According to G₀W₀@r²SCAN, RbTaO4H2 in Ama2, No. 40 has a lowest direct QP gap from one-shot GW starting from r2SCAN of 5.61 eV and a r2SCAN-based G0W0 direct–fundamental gap difference of 0.27 eV.

At the G₀W₀@r²SCAN level, NbBiRa2O6 in I4/m, No. 87 (start: r²SCAN) shows a lowest direct QP gap from one-shot GW starting from r2SCAN of 3.65 eV and a r2SCAN-based G0W0 direct–fundamental gap difference of 0.00 eV.

At the G₀W₀@r²SCAN level, RhGaO3 in P6_3/mmc, No. 194 shows a lowest direct QP gap from one-shot GW starting from r2SCAN of 3.05 eV and a r2SCAN-based G0W0 direct–fundamental gap difference of 0.02 eV.

According to G₀W₀@r²SCAN, Ga2PdS4 in I4/m, No. 87 (start: r²SCAN) has a lowest direct QP gap from one-shot GW starting from r2SCAN of 3.08 eV and a r2SCAN-based G0W0 direct–fundamental gap difference of 0.09 eV.

According to G₀W₀@r²SCAN, Na3POS3 in Cmc2_1, No. 36 has a lowest direct QP gap from one-shot GW starting from r2SCAN of 5.39 eV and a r2SCAN-based G0W0 direct–fundamental gap difference of 0.00 eV.

At the G₀W₀@r²SCAN level, YRbCs2F6 in Fm-3m, No. 225 shows a lowest direct QP gap from one-shot GW starting from r2SCAN of 10.39 eV and a r2SCAN-based G0W0 direct–fundamental gap difference of 0.00 eV.

At the G₀W₀@r²SCAN level, Pb3Po2Se in P-3m1, No. 164 (start: r²SCAN) shows a lowest direct QP gap from one-shot GW starting from r2SCAN of 0.77 eV and a r2SCAN-based G0W0 direct–fundamental gap difference of 0.02 eV.

In the lab, TiZnO3 (R-3) shows a band gap of 3.1 eV. At the G₀W₀@r²SCAN level, LiNbO3-type TiZnO3 (start: r²SCAN) shows a lowest direct QP gap from one-shot GW starting from r2SCAN of 4.94 eV and a r2SCAN-based G0W0 direct–fundamental gap difference of 0.06 eV.

At the G₀W₀@r²SCAN level, KAsH2 in C2, No. 5 (start: r²SCAN) shows a lowest direct QP gap from one-shot GW starting from r2SCAN of 4.19 eV and a r2SCAN-based G0W0 direct–fundamental gap difference of 0.00 eV.

According to G₀W₀@r²SCAN, Ca2NBr in R-3m, No. 166 has a lowest direct QP gap from one-shot GW starting from r2SCAN of 4.12 eV and a r2SCAN-based G0W0 direct–fundamental gap difference of 0.00 eV.

At the G₀W₀@r²SCAN level, HF in Cmc21 shows a lowest direct QP gap from one-shot GW starting from r2SCAN of 14.10 eV and a r2SCAN-based G0W0 direct–fundamental gap difference of 0.14 eV.

At the G₀W₀@r²SCAN level, InBF4 in P213 shows a lowest direct QP gap from one-shot GW starting from r2SCAN of 7.98 eV and a r2SCAN-based G0W0 direct–fundamental gap difference of 0.00 eV.